* MoSi2-type Ti₂Zn: WC conventional cell volume (Z = 2) 94.16 Å³
* TaRh2 in Cmmm: GGA-PBEsol conventional cell volume 177.3 Å³, number of atoms in the cell 12
* WTaGeSi₃ in P4mm: GGA-PBEsol conventional cell volume 85.76 Å³, number of atoms in the cell 6, volume per atom 14.29 Å³
* XeF₂ in I4/mmm: r²SCAN+rVV10 conventional cell volume 121.2 Å³, number of atoms in the cell 6
* Na₂S·5H₂O in Cmcm: r²SCAN conventional cell volume 688.3 Å³, number of formula units Z 4
* Hf2Ir2Co2InGa in P-4m2: PET-OMat-S (machine-learned potential) conventional cell volume 125.9 Å³, number of formula units Z 1, volume per atom 15.74 Å³
* LaPtGe₂Si in I4mm: rev-vdW-DF2 conventional cell volume 201.6 Å³, number of formula units Z 2, volume per atom 20.16 Å³
* SrRu2S6 in P-31m: r²SCAN conventional cell volume 171.4 Å³, number of atoms in the cell 9
* Hf₄ZnAlN₂ in P6̄m2: GGA-PBEsol conventional cell volume 122.5 Å³, number of formula units Z 1, volume per atom 15.31 Å³
* BaSn₂S₃ in P2₁/m: r²SCAN+rVV10 conventional cell volume (Z = 6) 969.1 Å³, volume per atom 26.92 Å³
* cubic Ag₂MoO₄: rVV10 conventional cell volume (Z = 8) 828.8 Å³, volume per atom 14.80 Å³
* ScPdSn in F4̄3m: r²SCAN conventional cell volume 258.6 Å³, number of formula units Z 4, volume per atom 21.55 Å³
* Ti2Ru3RhAl2 in P4/mmm: GGA-PBE conventional cell volume (Z = 1) 113.4 Å³, volume per atom 14.18 Å³
* SnSi₁₁ in P4̄m2: PET-OMat-S (machine-learned potential) conventional cell volume 257.9 Å³, number of atoms in the cell 12, volume per atom 21.49 Å³
* alpha-BaCu₂S₂: HSE conventional cell volume 391.2 Å³, number of formula units Z 4
* BaBiSe2F in P4/nmm: GGA-PBEsol conventional cell volume 264.1 Å³, number of formula units Z 2, volume per atom 26.41 Å³
* LaAu2Sn2 in P4/nmm: r²SCAN conventional cell volume (10 atoms) 244.9 Å³
* Na₂Mg₂GeSe in Pmm2: SevenNet-l3i5 (machine-learned potential) (remark: doubtful: it relaxed to a cell whose proportions differ from the given one's by over 8%) conventional cell volume 165.4 Å³, number of atoms in the cell 6
* Zr₃Au₂ in I4/mmm: GGA-PBEsol conventional cell volume 199.1 Å³, number of formula units Z 2
* HfZrSi2O8 in I-4: DFT-LDA conventional cell volume 226.8 Å³, number of formula units Z 2, volume per atom 9.449 Å³
* Hg2Zn4S5Se in R3m: HSE conventional cell volume (hexagonal axes) 806.2 Å³, number of formula units Z 3, volume per atom 22.40 Å³
* NbPd2Sn in Fm-3m: WC conventional cell volume (16 atoms) 268.9 Å³, volume per atom 16.81 Å³
* In₂Ga₄Te₃S₃ in Cm: rev-vdW-DF2 conventional cell volume 651.4 Å³, number of formula units Z 2, volume per atom 27.14 Å³
* CSe₂ in Pbcn: PET-OMAD-S+D3(BJ) (machine-learned potential) conventional cell volume (Z = 4) 296.7 Å³, volume per atom 24.73 Å³
* CO2 in R-3m: DFT-LDA conventional cell volume (hexagonal axes) 111.4 Å³, number of atoms in the cell 9
* Sn₃GeO₈ in Immm: PET-MAD-S 1.6 (machine-learned potential) conventional cell volume 273.4 Å³, number of formula units Z 2
* HfCrAl₆ in P4/mmm: DFT-LDA conventional cell volume 120.8 Å³, number of atoms in the cell 8, volume per atom 15.10 Å³
* InSeF in C2/m: r²SCAN+rVV10 conventional cell volume 253.2 Å³, number of formula units Z 4
* InGaBAs3 in Imm2: DFT-LDA conventional cell volume 246.6 Å³, number of formula units Z 2, volume per atom 20.55 Å³
* PdAg₃Cu₂Sn₂ in Pm: PET-OMat-S (machine-learned potential) conventional cell volume 138.0 Å³, number of atoms in the cell 8
* K₂RuNbO₆ in Imma: r²SCAN conventional cell volume 573.6 Å³, number of formula units Z 4
* La₂YAlO₆ in C2/m: MACE-MPA-0 (machine-learned potential) conventional cell volume 265.4 Å³, number of formula units Z 2